First-principles data

Ti₂FeO₆ [P4₂/mnm], double counting: following, kelvin: 600 by PBEsol+DMFT at 600 K with no U on the anions => proportion of states on the magnetic ions at the poorer edge of the DMFT band gap, defined as 0 if the gap is absent or set by a broad band 41 %
MnMgCl₄ [P2/m], u: 6.2, double counting: following, kelvin: 600 by PBEsol+DMFT at 600 K with U = 6.2 eV => proportion of states on the magnetic ions at the poorer edge of the DMFT band gap, defined as 0 if the gap is absent or set by a broad band 50 %
LaTiO3 [R-3c], double counting: following, kelvin: 600 by PBEsol+DMFT at 600 K => proportion of states on the magnetic ions at the poorer edge of the DMFT band gap, defined as 0 if the gap is absent or set by a broad band 0.0 %
potassium ferrate(V) [Pnma], double counting: following, kelvin: 600 by PBEsol+DMFT at 600 K => proportion of states on the magnetic ions at the poorer edge of the DMFT band gap, defined as 0 if the gap is absent or set by a broad band 0.0 %
Lu2Mn3O6 [P-1], double counting: following, kelvin: 600 by PBEsol+DMFT at 600 K => proportion of states on the magnetic ions at the poorer edge of the DMFT band gap, defined as 0 if the gap is absent or set by a broad band 0.0 %, site-averaged persistent magnetic moment μ_Mn in DMFT 4.8 μ_B
NiPd3 [Pm-3m], double counting: fixed, kelvin: 600 by PBEsol+DMFT at 600 K with a fixed double counting => proportion of states on the magnetic ions at the poorer edge of the DMFT band gap, defined as 0 if the gap is absent or set by a broad band 0.0 %
ZnFe₇C [I-4m2], double counting: fixed, kelvin: 600 by PBEsol+DMFT at 600 K with a fixed double counting => proportion of states on the magnetic ions at the poorer edge of the DMFT band gap, defined as 0 if the gap is absent or set by a broad band 0.0 %
CuAgLaBaO₄ [P4mm], double counting: following, kelvin: 600 by PBEsol+DMFT at 600 K => proportion of states on the magnetic ions at the poorer edge of the DMFT band gap, defined as 0 if the gap is absent or set by a broad band 17 %